| Crystal | Symmetry | Case | Method | Remark | Result |
|---|---|---|---|---|---|
| scheelite ThGeO₄ | - | (001) facet | DFT-r2SCAN | - | surface energy 1.08 J/m2 |
| Pt3Rh on amorphous ZrO2 | - | - | r2SCAN with HSE06 band edges | a learned potential made the glass; doubtful | hole barrier 2.80 eV |
| FeRu6Al5 | Immm | - | DFT-r2SCAN | - | electrons per atom (filled shells, Fe 3d) 6.4; band centre from the Fermi level (filled shells, Fe 3d) -3.43 eV; electrons per atom (filled shells, Ru 4d) 7.6; band centre from the Fermi level (filled shells, Ru 4d) -2.29 eV; electrons per atom (filled shells, Al 3p) 2.0; band centre from the Fermi level (filled shells, Al 3p) -3.70 eV |
| Mo₆Fe₃NiN₂ | P2₁ | - | DFT-r2SCAN | - | mean Bader basin volume (Mo) 13.8 Å³; mean Bader basin volume (Fe) 12.2 Å³; mean Bader basin volume (Ni) 12.8 Å³; mean Bader basin volume (N) 8.4 Å³ |